Calculated properties

Task: estimate the r²SCAN+rVV10 result for NaCuTe in I4mm, No. 107.
Answer: cell volume V 530.9 Å³ and number of atoms in the cell 24

Task: estimate the PET-OMat-S (machine-learned potential) result for HfZn3 in Pm-3m.
Answer: cell volume V (Z = 1) 66.18 Å³

Q: What does PET-OMat-S (machine-learned potential) give for nickel in Pm$\bar{3}$n, No. 223?
A: The cell volume V (8 atoms) is 88.00 Å³.

Q: What does DFT-PBEsol give for gallium arsenate in C2/m, No. 12?
A: The cell volume V is 266.2 Å³, the number of formula units Z is 4 and the volume per atom is 11.09 Å³.

Q: What does DFT-r2SCAN give for Fe2P-type dimanganese phosphide in P$\bar{6}$2m, No. 189?
A: The cell volume V (9 atoms) is 112.0 Å³.

Task: estimate the MACE-MPA-0 (machine-learned potential) result for Au2PdSn in I-4m2.
Answer: cell volume V 147.5 Å³ and number of atoms in the cell 8

Task: estimate the AM05 result for rock-salt barium sulfide in Fm$\bar{3}$m, No. 225.
Answer: cell volume V (8 atoms) 257.9 Å³

Q: What does DFT-PBEsol give for NbWO$_{5}$ in P4/nmm, No. 129?
A: The cell volume V is 196.4 Å³ and the number of formula units Z is 2.

Task: estimate the DFT-r2SCAN result for WRh$_{3}$ in P6$_{3}$/mmc, No. 194.
Answer: cell volume V (8 atoms) 112.3 Å³

Q: What does PET-OMat-S (machine-learned potential) give for Al4AsSb3 in R3m?
A: The cell volume V (hexagonal axes) is 1368 Å³ and the number of formula units Z is 6.

Q: What does PBEsol+D3(BJ) give for CsCu$_{3}$S$_{2}$ in C2/m, No. 12?
A: The cell volume V (24 atoms) is 427.4 Å³.

Task: estimate the DFT-r2SCAN result for VFe$_{2}$C in Pna2$_{1}$, No. 33 (remark: doubtful).
Answer: cell volume V 160.9 Å³ and number of atoms in the cell 16

Q: What does r²SCAN+D3(BJ) give for BiIn$_{3}$Te$_{6}$ in P2$_{1}$/m, No. 11?
A: The cell volume V is 659.8 Å³ and the number of atoms in the cell is 20.

Q: What does SevenNet-0 (machine-learned potential) give for Sc$_{2}$H$_{2}$O$_{2}$SeS in Pm, No. 6?
A: The cell volume V (Z = 1) is 127.0 Å³.

Q: What does DFT-r2SCAN give for GaAl$_{2}$PAs$_{2}$ in I$\bar{4}$m2, No. 119?
A: The cell volume V is 264.0 Å³ and the number of formula units Z is 2.

Q: What does DFT-r2SCAN give for YbAs$_{2}$O$_{6}$ in P$\bar{3}$1m, No. 162?
A: The cell volume V (9 atoms) is 104.7 Å³.